DFT results

## rhombohedral Ba₃Au₂ (R3̄c)
DFT (r2SCAN) results
total DOS at the Fermi energy calculated with SOC: 0.69 per eV per atom

## tetragonal BaIrGa₆ (P4/mmm)
DFT (r2SCAN) results
total DOS at the Fermi energy calculated with SOC: 0.36 per eV per atom